Simulation summary

When monoclinic AgGaO5Se (space group C2/c) is calculated with r²SCAN, the n-type DOS effective mass is 0.34 m0, the N_C (300 K) is 5.1e+18 cm⁻³, the gap to the next-higher conduction band is 1.75 eV, the valence-band hole effective mass is 3.7 m0, the hole DOS mass m_dh is 3.7 m0 and the N_V (300 K) is 1.8e+20 cm⁻³. We ran GGA-PBEsol on trigonal Ru3Ir3Nb2 (space group P-3m1) (superlattice, 2/2 stacking) and found that its mean atomic volume is 14.5 Å³ per atom.